Simulation summary

compound, symmetry, functional, result
GeLaNi, P6̄m2, r2SCAN meta-GGA, cell volume V 63.80 Å³; number of atoms in the cell 3
CuLaSi₃, I4mm, vdW-DF2, unit-cell volume (Z = 2) 196.4 Å³; volume per atom 19.64 Å³
GeSc₂Si, Amm2, r2SCAN meta-GGA, conventional cell volume 148.4 Å³; number of formula units Z 2
As₅B₄Ga, Imm2, DFT (PBEsol), unit-cell volume (20 atoms) 304.0 Å³; volume per atom 15.20 Å³
molybdenum digermanide (MoGe₂), P6₂22, DFT (PBEsol), unit cell volume (9 atoms) 133.5 Å³
InPdRhY, F4̄3m, PET-OMat-S (machine-learned potential), cell volume 304.5 Å³; number of formula units Z 4
Ag₂BiCuF₈, P1̄, r²SCAN+U, volume of the conventional unit cell (Z = 1) 168.7 Å³; volume per atom 14.06 Å³
zinc-blende magnesium telluride, -, DFT-LDA, unit cell volume 259.9 Å³; number of atoms in the cell 8
Ru3Pd, Pm-3m, PET-OMAD-S (machine-learned potential), volume of the unit cell (4 atoms) 54.39 Å³
BaSbTl, Cmc2₁, r2SCAN meta-GGA, conventional cell volume 468.7 Å³; number of atoms in the cell 12
In₂LiRu, Fm3̄m, r2SCAN meta-GGA, unit cell volume 270.1 Å³; number of formula units Z 4
Ca₅Mn₂O₈, Immm, r²SCAN+U, volume of the conventional unit cell 400.2 Å³; number of atoms in the cell 30; volume per atom 13.34 Å³
kesterite Ag₂FeS₄Sn, -, r2SCAN meta-GGA, unit cell volume 367.2 Å³; number of atoms in the cell 16; volume per atom 22.95 Å³
Ba₂O₆SnZr, P4/mmm, DFT (PBE), volume of the unit cell (Z = 1) 148.3 Å³
H₇ReSr₃, P6₃/mmc, MACE-MPA-0 (machine-learned potential), unit cell volume 338.2 Å³; number of atoms in the cell 22; volume per atom 15.37 Å³
2H-aluminum nitride, -, MACE-MPA-0 (machine-learned potential), unit cell volume 42.71 Å³; number of atoms in the cell 4